Simulation summary

Compound, Space group, Method, Result
AuGe2, Pnnm, DFT (r2SCAN), V_zz at the Ge nucleus 8.23 ×10²¹ V/m²; EFG asymmetry parameter η at the Ge site 0.79; magnitude of the Ge quadrupole coupling constant 39.0 MHz; maximum germanium nuclear quadrupole resonance (NQR) frequency 6.16 MHz
Rb2AgLuF6, #87, DFT (r2SCAN), V_zz at the Rb nucleus -3.65 ×10²¹ V/m²; EFG asymmetry parameter η at the Rb site 0.00; magnitude of the Rb quadrupole coupling constant 11.8 MHz; maximum rubidium nuclear quadrupole resonance (NQR) frequency 5.88 MHz; V_zz at the Ag nucleus 1.27 ×10²¹ V/m²; EFG asymmetry parameter η at the Ag site 0.00
Ta3TeI7, P63mc, r²SCAN+rVV10, V_zz at the Ta nucleus -18.0 ×10²¹ V/m²; EFG asymmetry parameter η at the Ta site 0.07; magnitude of the Ta quadrupole coupling constant 1378 MHz; maximum tantalum nuclear quadrupole resonance (NQR) frequency 295 MHz; V_zz at the Te nucleus -0.114 ×10²¹ V/m²; EFG asymmetry parameter η at the Te site 0.00
Mn6NiGaN2, Fm-3m, DFT (r2SCAN), V_zz at the N nucleus 0.00 ×10²¹ V/m²
Ca3Pd7Al2, #166, DFT (r2SCAN), V_zz at the Al nucleus -3.16 ×10²¹ V/m²; EFG asymmetry parameter η at the Al site 0.00; magnitude of the Al quadrupole coupling constant 11.2 MHz; maximum aluminum nuclear quadrupole resonance (NQR) frequency 3.36 MHz
Ac2FeRhO6, P21/c, r²SCAN+U, V_zz at the Fe nucleus 0.36 ×10²¹ V/m²; EFG asymmetry parameter η at the Fe site 0.34; V_zz at the Rh nucleus -0.36 ×10²¹ V/m²; EFG asymmetry parameter η at the Rh site 0.41; V_zz at the Ac nucleus -18.5 ×10²¹ V/m²; EFG asymmetry parameter η at the Ac site 0.13
Sr2CaBiO6, #14, DFT (r2SCAN), V_zz at the Sr nucleus -4.10 ×10²¹ V/m²; EFG asymmetry parameter η at the Sr site 0.47; magnitude of the Sr quadrupole coupling constant 30.3 MHz; maximum strontium nuclear quadrupole resonance (NQR) frequency 4.95 MHz; V_zz at the Ca nucleus -1.14 ×10²¹ V/m²; EFG asymmetry parameter η at the Ca site 0.53
Ti2Se3, #148, DFT (r2SCAN), V_zz at the Se nucleus 3.00 ×10²¹ V/m²; EFG asymmetry parameter η at the Se site 0.40
NH4SmHP3O10, P-1, r²SCAN+rVV10, V_zz at the N nucleus -1.04 ×10²¹ V/m²; EFG asymmetry parameter η at the N site 0.32; magnitude of the N quadrupole coupling constant 0.516 MHz; maximum nitrogen nuclear quadrupole resonance (NQR) frequency 0.428 MHz
SnN7H16Se3, #2, r²SCAN+rVV10, V_zz at the Sn nucleus -12.5 ×10²¹ V/m²; EFG asymmetry parameter η at the Sn site 0.83
NaMn2InBr6, #15, r²SCAN+U+rVV10, V_zz at the Na nucleus -0.57 ×10²¹ V/m²; EFG asymmetry parameter η at the Na site 0.09; magnitude of the Na quadrupole coupling constant 1.44 MHz; maximum sodium nuclear quadrupole resonance (NQR) frequency 0.720 MHz; V_zz at the Mn nucleus 2.38 ×10²¹ V/m²; EFG asymmetry parameter η at the Mn site 0.64
Y10Sb3Te3, #189, r²SCAN+rVV10, V_zz at the Sb nucleus 4.45 ×10²¹ V/m²; EFG asymmetry parameter η at the Sb site 0.36; magnitude of the Sb quadrupole coupling constant 58.5 MHz; maximum antimony nuclear quadrupole resonance (NQR) frequency 17.1 MHz; V_zz at the Te nucleus 1.40 ×10²¹ V/m²; EFG asymmetry parameter η at the Te site 0.12
NdCoC2, #9, DFT (r2SCAN), V_zz at the Co nucleus -4.49 ×10²¹ V/m²; EFG asymmetry parameter η at the Co site 0.50; magnitude of the Co quadrupole coupling constant 45.6 MHz; maximum cobalt nuclear quadrupole resonance (NQR) frequency 9.53 MHz
Hf2TiCu2Zn5, #127, DFT (r2SCAN), V_zz at the Hf nucleus 12.1 ×10²¹ V/m²; EFG asymmetry parameter η at the Hf site 0.94; magnitude of the Hf quadrupole coupling constant 990 MHz; maximum hafnium nuclear quadrupole resonance (NQR) frequency 192 MHz; V_zz at the Ti nucleus 0.96 ×10²¹ V/m²; EFG asymmetry parameter η at the Ti site 0.00
Tl3NbF8, #186, DFT (r2SCAN), V_zz at the Tl nucleus -5.40 ×10²¹ V/m²; EFG asymmetry parameter η at the Tl site 0.27; V_zz at the Nb nucleus -6.59 ×10²¹ V/m²; EFG asymmetry parameter η at the Nb site 0.00; magnitude of the Nb quadrupole coupling constant 51.0 MHz; maximum niobium nuclear quadrupole resonance (NQR) frequency 8.50 MHz
K4Pa3NbO12, Im-3m, DFT (r2SCAN), V_zz at the K nucleus -1.17 ×10²¹ V/m²; EFG asymmetry parameter η at the K site 0.00; magnitude of the K quadrupole coupling constant 1.71 MHz; maximum potassium nuclear quadrupole resonance (NQR) frequency 0.855 MHz; V_zz at the Pa nucleus 9.71 ×10²¹ V/m²; EFG asymmetry parameter η at the Pa site 0.00